Task: estimate the DFT-PBEsol result for Pt6TiAl [#123].
Answer: volume of the conventional unit cell 117.6 Å³ and number of formula units Z 1

Q: What does r2SCAN+U give for Mn4NiNa2Cl13 [#12]?
A: The unit cell volume (40 atoms) is 939.6 Å³.

Task: estimate the DFT (LDA) result for Si5C3Ge2 [#160].
Answer: conventional cell volume (hexagonal axes, 30 atoms) 424.8 Å³

Q: What does DFT-r2SCAN give for VNi [I41/amd]?
A: The unit cell volume (Z = 4) is 95.68 Å³.

Q: What does AM05 give for SrO2H2 [#62]?
A: The cell volume V (20 atoms) is 231.4 Å³ and the volume per atom is 11.57 Å³.

Task: estimate the PET-MAD-S 1.6 (machine-learned potential) result for PbGe2S3 [#164].
Answer: unit-cell volume 133.3 Å³, number of atoms in the cell 6 and volume per atom 22.22 Å³

Q: What does r2SCAN+U give for V2SiO4 [Pmma]?
A: The cell volume (42 atoms) is 425.9 Å³.

Task: estimate the r2SCAN+U result for CrIrO4 [I41md].
Answer: unit cell volume 244.6 Å³, number of formula units Z 4 and volume per atom 10.19 Å³